Computed values

Hf6VSb2 (P-62m), at 6 GPa
functional: PBEsol+DMFT
electronic specific heat coefficient Cel/T: 16.632 mJ/(mol K²)

orthorhombic Ti₃NiIr₂GaAl₂ (Amm2)
functional: r2SCAN meta-GGA
hull distance: 12 meV/atom
cohesion energy: 5.62 eV atom⁻¹
density of states at the Fermi level: 0.17 per eV per atom
unrenormalised electronic heat capacity coefficient: 3.60 mJ/(mol K²)
density ρ: 8.95 g/cm3
formation energy with SOC: -0.838 eV atom⁻¹

hexagonal ScTe (P6₃/mmc)
functional: r2SCAN meta-GGA
hull distance: 19 meV/atom
cohesion energy: 4.47 eV atom⁻¹
density of states at the Fermi level: 0.59 per eV per atom
unrenormalised electronic heat capacity coefficient: 2.76 mJ/(mol K²)
density ρ: 5.64 g/cm3
formation energy with SOC: -1.313 eV atom⁻¹
experiment: ScTe (hexagonal, P63/mmc): density = 5.65 g/cm³ (298 K)

monoclinic Ca₃PaZr₂P₆ (C2/m)
functional: r2SCAN meta-GGA
hull distance: 3 meV/atom
cohesion energy: 5.19 eV atom⁻¹
density of states at the Fermi level: 0.30 per eV per atom
unrenormalised electronic heat capacity coefficient: 8.6 mJ/(mol K²)
density ρ: 4.52 g/cm3
formation energy with SOC: -1.498 eV atom⁻¹

cubic W₆AlGe (Pm-3)
functional: r2SCAN meta-GGA
hull distance: 67 meV/atom
cohesion energy: 6.88 eV atom⁻¹
density of states at the Fermi level: 0.44 per eV per atom
unrenormalised electronic heat capacity coefficient: 8.32 mJ/(mol K²)
density ρ: 16.3 g/cm3
formation energy with SOC: 0.047 eV atom⁻¹

spinel-type HgAl₂Se₄
functional: r2SCAN meta-GGA
constant-volume heat capacity at 50 K: 54.6 J/(mol K)
constant-volume heat capacity at 100 K: 109.2 J/(mol K)
constant-volume heat capacity at 200 K: 151.2 J/(mol K)
constant-volume heat capacity at 298 K: 163.1 J/(mol K)
constant-volume heat capacity at 600 K: 171.5 J/(mol K)
constant-volume heat capacity at 1000 K: 173.6 J/(mol K)

rhombohedral Mo₃N₂ (R-3m)
functional: PBEsol+DMFT
electronic specific heat coefficient Cel/T: 7.470 mJ/(mol K²)

tetragonal HfZr₂Ni₂ (P4/mbm)
functional: r2SCAN meta-GGA
hull distance: 63 meV/atom
cohesion energy: 5.73 eV atom⁻¹
density of states at the Fermi level: 1.01 per eV per atom
unrenormalised electronic heat capacity coefficient: 11.90 mJ/(mol K²)
density ρ: 9.06 g/cm3
formation energy with SOC: -0.324 eV atom⁻¹

TlCu2OsCl8 (P-1)
functional: r²SCAN+U+rVV10
hull distance: 40 meV/atom
density of states at the Fermi level: 0.18 per eV per atom
unrenormalised electronic heat capacity coefficient: 5.0 mJ/(mol K²)
density ρ: 4.61 g/cm3
formation energy with SOC: -0.735 eV atom⁻¹

orthorhombic Sr₂Pd₃ (Immm)
functional: r2SCAN meta-GGA
hull distance: 20 meV/atom
cohesion energy: 3.80 eV atom⁻¹
density of states at the Fermi level: 0.32 per eV per atom
unrenormalised electronic heat capacity coefficient: 3.75 mJ/(mol K²)
density ρ: 7.04 g/cm3

monoclinic Zn₃(AsO₄)₂ (P2₁/c)
functional: r2SCAN meta-GGA
lattice vibrational entropy at 50 K: 22 J/(mol K)
lattice vibrational entropy at 100 K: 74 J/(mol K)
lattice vibrational entropy at 200 K: 179 J/(mol K)
lattice vibrational entropy at 298 K: 266 J/(mol K)
lattice vibrational entropy at 600 K: 456 J/(mol K)
lattice vibrational entropy at 1000 K: 612 J/(mol K)

orthorhombic Ta₆NiPt₃ (Amm2), -1.5% (100) biaxial strain
functional: PBEsol+DMFT
electronic specific heat coefficient Cel/T: 15.30 mJ/(mol K²)

tetragonal Pt₅SiSb (P4/mmm)
functional: r2SCAN meta-GGA
hull distance: 58 meV/atom
cohesion energy: 5.53 eV atom⁻¹
density of states at the Fermi level: 0.43 per eV per atom
unrenormalised electronic heat capacity coefficient: 7.14 mJ/(mol K²)
density ρ: 16.55 g/cm3
formation energy with SOC: -0.387 eV atom⁻¹

BaPt4Si4 (I4/m)
functional: r2SCAN meta-GGA
hull distance: 5 meV/atom
cohesion energy: 5.70 eV atom⁻¹
density of states at the Fermi level: 0.22 per eV per atom
unrenormalised electronic heat capacity coefficient: 4.68 mJ/(mol K²)
density ρ: 10.27 g/cm3
formation energy with SOC: -0.851 eV atom⁻¹

monoclinic Na₂RhO₃ (C2/m)
functional: r2SCAN meta-GGA
hull distance: 0.0 meV/atom
cohesion energy: 4.09 eV atom⁻¹
density of states at the Fermi level: 0.14 per eV per atom
unrenormalised electronic heat capacity coefficient: 1.92 mJ/(mol K²)
density ρ: 4.93 g/cm3

tetragonal Al₂CTe (I-42d)
functional: PET-OMAD-S (machine-learned potential)
lowest zone-centre optic mode frequency (negative when imaginary): 114.1 cm-1
mean linear expansion coefficient α at 300 K: 4.921 ×10⁻⁶ K⁻¹
thermodynamic Grüneisen parameter γth at 300 K: 0.778
Cp (300 K): 79.68 J/(mol K)
S(298.15 K): 90.84 J/(mol K)